Calculated properties

r2SCAN+rVV10 gives silicon dichloride (Pnma) a volume of the conventional unit cell of 325.9 Å³ and a number of atoms in the cell of 12.

HSE predicts that Sr₃AlO (Pm-3m) has a volume of the conventional unit cell of 138.4 Å³ and a number of formula units Z of 1.